1. MgYCu₂Ga₂ in P3̄m1: vdW-DF3-opt2 cell volume V (Z = 1) 102.9 Å³
2. AlBNP in P6̄m2: PBE+D3(BJ) cell volume V 56.22 Å³, number of atoms in the cell 4
3. Cs₂ZnClI₃ in Immm: HSE06 cell volume V 586.3 Å³, number of formula units Z 2
4. iron in Fm3̄m: PET-OMAD-S (machine-learned potential) cell volume V 39.43 Å³, number of atoms in the cell 4, volume per atom 9.858 Å³